Computed values

## Rh₂Te₄Zn (space group Fd-3m, cubic)
r2SCAN+rVV10 results
distance to the next valence band: 0.00 eV

## HfFe2Al (space group Fm-3m), -1% uniaxial strain along [110]
HISS results
computed band gap: 0.00 eV

## Li₂O₃Si (space group Cmc2₁, orthorhombic)
DFT-r2SCAN results
formation energy: -2.73 eV/atom
experiment: formation enthalpy -1648.1 kJ/mol (298 K)

## CoF₆Zr (space group R-3m, rhombohedral)
r2SCAN+U results
nearest neighbours (Zr–F): 2.01 Å
nearest neighbours (Co–F): 2.03 Å

## F₂MoO₄Ti (space group Pc, monoclinic)
r2SCAN+rVV10 results
magnetic moment: 0.00 μB/atom

## H₃MgNi₂ (space group Cmce, orthorhombic)
DFT-r2SCAN results
states at the Fermi level per eV per atom of its element (Ni 3d): 0.41
states at the Fermi level per eV per atom of its element (H 1s): 0.047

## MgPd₂Sb₂ (space group Pmmn, orthorhombic)
DFT-r2SCAN results
states at the Fermi level: 0.50 per eV per atom

## Tl4PbSe3 (space group P4/ncc)
r2SCAN+rVV10 results
mean Bader basin volume (Tl): 27.8 Å³
mean Bader basin volume (Pb): 25.9 Å³
mean Bader basin volume (Se): 31.0 Å³